- SnSiO4 (Cmmm): r2SCAN lowest ω_opt(Γ) (< 0 if imaginary) 150.2 cm^-1, average lattice thermal conductivity at 300 K 29.28 W m⁻¹ K⁻¹, isotopically pure lattice thermal conductivity κ_pure at 300 K, averaged over x, y and z 30.43 W m⁻¹ K⁻¹
- SnH4 (C2/c), at 2 GPa: HSE06+D3 lowest ω_opt(Γ) (< 0 if imaginary) 39.90 cm^-1
- Ba3OSe2 (P-3m1): SevenNet-0 (machine-learned potential) lowest ω_opt(Γ) (< 0 if imaginary) -48.89 cm^-1
- TiAg2Li2Se4 (C222): r2SCAN lowest ω_opt(Γ) (< 0 if imaginary) -149.1 cm^-1, ⟨ε∞⟩ 5.218, direction-averaged n(0) 2.284
- VP4 (C2/c), -2.4% (100) biaxial strain, out-of-plane dimension fixed: PET-OMat-S (machine-learned potential) lowest ω_opt(Γ) (< 0 if imaginary) 153.8 cm^-1
- TiBiS2 (P-6m2), +3.6% shear strain between [11-20] and [0001]: PBEsol lowest ω_opt(Γ) (< 0 if imaginary) 39.61 cm^-1
- CuAuBa2 (R3m), +2.4% [1-100] uniaxial strain: optB88-vdW lowest ω_opt(Γ) (< 0 if imaginary) 50.45 cm^-1
- Ta2Cu (P21/m): HSE06 lowest ω_opt(Γ) (< 0 if imaginary) 65.67 cm^-1